Compound & Symmetry & Method & Remark & Result \\
\hline
Cs$_4$Rb$_2$Zn$_2$O$_5$ & Cm & r²SCAN shifted to the HSE06 gap & - & onset of direct absorption at 1 per μm 3.23 eV; calculated onset above band gap 0.17 eV; onset of direct absorption at 10 per μm 3.85 eV; direct absorption at 589 nm 0.00 per μm; efficiency of an ideal solar cell 0.5 μm thick by direct absorption 2.5 % \\
CaPdSi & P2$_1$/c & r2SCAN & metallic, and in good metals electrons carry most of the heat & electronic thermal conductivity by Wiedemann Franz at 300 K 11 W/(m K); bulk over shear modulus 1.91; longitudinal sound speed 4.81 km/s; transverse sound speed 2.67 km/s; mean sound speed 2.98 km/s; Debye temperature 329 K; minimum lattice thermal conductivity 0.78 W/(m K) \\